Calculated properties

Within r2SCAN+rVV10, ZrSPo (Pnma) is found to have a cell volume (Z = 4) of 341.0 Å³. Sc4CoCu3 (P4/mmm) was studied in r2SCAN, where its cell volume (8 atoms) equals 133.1 Å³ and its volume per atom equals 16.64 Å³. Within rVV10, ScAg2 (I4/mmm) is found to have a cell volume (Z = 2) of 115.3 Å³ and a volume per atom of 19.21 Å³. Within r2SCAN+rVV10, Hf2Se (P6_3/mmc) is found to have a cell volume (Z = 2) of 123.9 Å³ and a volume per atom of 20.65 Å³. Within r2SCAN+rVV10, Ba(H2PO2)2 (Ccce) is found to have a cell volume (44 atoms) of 577.3 Å³ and a volume per atom of 13.12 Å³. AgGaO2 (Pna2_1) was studied in r2SCAN, where its cell volume equals 218.1 Å³ and its number of formula units Z equals 4. Within r2SCAN+rVV10, LiPbBiCl6 (P-6) is found to have a cell volume of 202.2 Å³ and a number of atoms in the cell of 9. Within HSE06, Lu4PdAuCu2 (Pm) is found to have a cell volume of 171.7 Å³ and a number of atoms in the cell of 8.